First-principles data

Q: What does RPA@r²SCAN give for LiVPtZn [F-43m, no. 216]?
A: The formation energy per atom is -0.41 eV/atom.

Q: What does r²SCAN+U give for Mn2ThO6 [C2/m]?
A: The hole effective mass along b is 1.8 m_e, the hole effective mass at 6° from [101] is 3.0 m_e and the hole effective mass at 14° from [10−1] is 14 m_e.

Q: What does r²SCAN shifted to the HSE06 gap give for RbRhTeO6 [P312]?
A: The calculated absorption edge offset above Eg is 0.10 eV, the photon energy hν at the 10 per micron onset of direct absorption is 1.89 eV and the ideal PCE at 0.5 μm absorber thickness (direct transitions only) is 24.1 %.

Task: estimate the r2SCAN result for a (11-1) slab of Co2Ge3 [C2/c, no. 15].
Answer: work function 4.40 eV

Task: estimate the HSE06 result for GeSi3 [I-42d, no. 122] (uniaxially strained by -1.5% along [100]).
Answer: lowest Γ-point phonon frequency excluding acoustic modes (imaginary reported as negative) 121.3 cm-1

Task: estimate the HSE06+SOC result for conduction electrons in InSiP3 [Pnma, no. 62].
Answer: Seebeck coefficient (1e+18 cm⁻³ doping, 300 K) -466 μV/K, Seebeck coefficient (1e+19 cm⁻³ doping, 300 K) -275 μV/K, Seebeck coefficient (1e+20 cm⁻³ doping, 300 K) -128 μV/K and Seebeck coefficient (1e+21 cm⁻³ doping, 300 K) -39 μV/K

Task: estimate the r2SCAN result for Ti2ZnAl3 [Cmmm, no. 65].
Answer: shear elastic modulus 85.8 GPa, elastic modulus 207 GPa, Poisson ratio 0.21, mass per unit volume 4.33 g cm⁻³, bulk modulus −V(∂P/∂V) 117 GPa and universal elastic anisotropy index 0.25

Q: What does r²SCAN+SOC give for Y2CoP [Amm2, no. 38]?
A: The magnetic anisotropy energy (MAE) is 0.046 meV per magnetic atom.

Task: estimate the r²SCAN+U result for Cu3(PO4)2 [P-1].
Answer: r2SCAN+U BTE phonon MFP at 50% thermal conductivity accumulation at room temperature 22.3 nm, r2SCAN+U BTE 4ph share of heat-carrying phonon scattering at room temperature 14.1 % and normalised phonon thermal conductivity κph/κph,bulk at grain size d = 50 nm and T = 300 K (r2SCAN+U) 62.2 %

Q: What does r²SCAN+rVV10 give for Si2TeSe3 [Cm]?
A: The elastic stiffness constant C44 is 3.9 GPa, the elastic stiffness constant C55 is 4.5 GPa, the elastic stiffness constant C66 is 3.1 GPa, the elastic stiffness constant C15 is -4.9 GPa, the elastic stiffness constant C25 is 3.9 GPa and the elastic stiffness constant C35 is 4.0 GPa.

Q: What does r2SCAN give for the (10-12) surface of VSe [P63/mmc] (ending in Se over 2 V, from the bulk band edges)?
A: The surface ionization potential is 4.43 eV.

Task: estimate the r2SCAN result for a self-trapped hole in 15R-ZnS [R3m] (remark: no self-trapped carrier was found).
Answer: trapping energy E_trap 0.00 eV

Q: What does r2SCAN give for K3Au5Tl [Imma]?
A: The ρλ along the worst axis is 52.3 ×10⁻¹⁶ Ω m².

Task: estimate the HISS result for a (001) slab of B19 MoRh (thickness t = 14.3 Å) (remark: doubtful: it includes the strain energy of another functional's geometry).
Answer: surface energy 2.43 J/m²

Q: What does r²SCAN+D3(BJ) give for WTa2S2Se4 [Cm] (remark: without LO-TO splitting)?
A: The highest phonon wavenumber at q = 0 (without LO–TO splitting) is 399 cm-1.

Task: estimate the PBEsol result for zinc incorporated on the gold sublattice in HfAuIn [Cmcm, no. 63] (1 in every 10 substituted).
Answer: N(E) within ~0.4 eV of EF 0.384 states/eV per atom